DFT results

crystal, symmetry, method, remark, result
NiCo4Pd, P2/m, HSE06, -, conventional cell volume 76.33 Å³; number of formula units Z 1
ZnKSb5O12, R-3m, r2SCAN, -, conventional cell volume (hexagonal axes) 888.1 Å³; number of atoms in the cell 57
CuLiO, I4/mmm, r2SCAN, -, unit cell volume (24 atoms) 269.3 Å³
Ag2Rh2Ca3SrN2, Fmmm, MACE-MPA-0 (machine-learned potential), -, unit cell volume 804.9 Å³; number of formula units Z 4
epsilon-FeSi, -, HSE06, -, unit cell volume 91.28 Å³; number of atoms in the cell 8
ordered HgSe0.75S0.25, Amm2, PBEsol, -, cell volume V 471.1 Å³; number of atoms in the cell 16
BaN3Cl, P21/m, r2SCAN, -, unit cell volume (Z = 2) 194.4 Å³
Pd4Co5, I4/mmm, EAM (force field), -, unit cell volume (18 atoms) 233.4 Å³; volume per atom 12.97 Å³
cubic GaSb, -, LDA, -, unit cell volume 222.3 Å³; number of formula units Z 4
Zr4LiN4Cl4, R-3m, PBE+D3(BJ), -, volume of the unit cell (hexagonal axes) 643.2 Å³; number of atoms in the cell 39
HgCa2H6, I4/mmm, PBEsol, -, cell volume 197.3 Å³; number of atoms in the cell 18
GaAl2Au3Te6, Cm, PET-MAD-S 1.6 (machine-learned potential), -, cell volume V 737.6 Å³; number of formula units Z 2
CuPtTi4, P4/mmm, r2SCAN, -, cell volume (6 atoms) 93.75 Å³
Ga2Ni2RuFeMn2, P-4m2, HISS, doubtful, cell volume 105.1 Å³; number of formula units Z 1; volume per atom 13.13 Å³
Ga2ZnY9, Cmmm, HISS, -, conventional cell volume 692.6 Å³; number of formula units Z 2
MgInGaTe4, I-4, r2SCAN+rVV10, -, unit cell volume 474.7 Å³; number of formula units Z 2
MgAg3, P63/mmc, EAM (force field), -, conventional cell volume 146.3 Å³; number of formula units Z 2
Al3RuNb2, P63/mmc, PBEsol, -, unit cell volume 183.0 Å³; number of formula units Z 2
GaZnTi2, P4/mmm, PET-MAD-S 1.6 (machine-learned potential), -, unit cell volume 61.08 Å³; number of atoms in the cell 4; volume per atom 15.27 Å³
C15 Os2Pr, -, PBEsol, -, cell volume (24 atoms) 446.6 Å³
TaInSr2O6, Fm-3m, LDA, -, volume of the conventional unit cell 527.1 Å³; number of formula units Z 4
rutile ZnF2, P42/mnm, r2SCAN, -, unit cell volume (6 atoms) 69.42 Å³
NbTaN2, Imm2, PW91, -, volume of the conventional unit cell 87.96 Å³; number of formula units Z 2; volume per atom 10.99 Å³
Pt3Ti, I4/mmm, r2SCAN, -, unit-cell volume (Z = 2) 120.9 Å³